DFT results

compound; symmetry; system; functional; remark; result
monoclinic Rb2SiS4; C2/m; -; DFT-HSE06; -; "calculated direct gap Eg^dir 3.62 eV; calculated energy gap including spin-orbit interaction 3.60 eV"
trigonal UPaBaO6; P-31c; -; DFT-r2SCAN; -; "energy above hull (E_hull) 69 meV/atom; energy of cohesion 7.04 eV atom⁻¹; volumetric mass density 7.03 g/cm³; DFT+SOC formation energy -3.633 eV atom⁻¹"
rhombohedral NiBa3O4; R-3c; -; rigid-ion Morse (force field); -; frequency of the lowest Γ-point optical mode (negative values denote imaginary frequencies) 38.61 cm^-1
tetragonal Pd9Zr2La; P4/mmm; -; DFT-r2SCAN; -; "ωp 3.3 eV; vF,rms 0.78 ×10⁶ m/s; spin-summed Fermi-level DOS 0.12 per eV per atom; λ 0.06; electron-phonon coupling parameter for transport 0.06; phonon energy at 50% of the integrated transport EPC strength λtr 16 meV"
tetragonal In5PdZr; P4/mmm; -; r2SCAN+SOC; -; average DOS within approximately ±0.2 eV of the Fermi level 0.403 states/eV per atom
cubic Fe4LaSb12; Im-3; -; DFT-r2SCAN; -; "shortest Fe–Sb bond length 2.56 angstrom; shortest La–Sb bond length 3.42 angstrom"
tetragonal Pt4V(301) surface; I4/m; -; DFT-r2SCAN; -; workfunction 5.02 eV
substitutional B on the Si site at the TiSi(001)/Si(111) interface; -; 0.49×10¹⁴ per cm²; DFT-r2SCAN; "another sort of site lies lower; an idealized interface; this method failed its lab check"; change in n-type Schottky barrier height (doped − undoped) 0.12 eV
hexagonal SnNi2Ca; P63/mmc; -; DFT-r2SCAN; -; "Ca-3d N(EF) per eV per Ca atom 0.21; Ni-3d N(EF) per eV per Ni atom 0.57; Sn-5s N(EF) per eV per Sn atom 0.023; Sn-5p N(EF) per eV per Sn atom 0.43"
orthorhombic Ga2InAs3; Imm2; -; DFT-PBEsol; -; ΔHf -0.26 eV atom⁻¹
orthorhombic PtRuFeTa; Pmmm; -; r2SCAN with spin–orbit coupling; -; "Ta orbital magnetic moment (spin quantization axis along b) -0.025 μ_B; Ta orbital magnetic moment (spin quantization axis along a) -0.025 μ_B; Fe orbital magnetic moment (spin quantization axis along a) 0.063 μ_B"
trigonal Ga2Au2ScSr; P-3m1; -; DFT-r2SCAN; -; "interband part of Im ε(ω) at a photon energy of 3 eV 13; interband part of Im ε(ω) at a photon energy of 5 eV 6.6"